Computed values

We ran DFT-r2SCAN on AgSiP [R3m] and found that its energy above the convex hull is 57 meV/atom, its cohesive energy is 3.70 eV atom⁻¹ and its mass per unit volume is 4.47 g cm⁻³.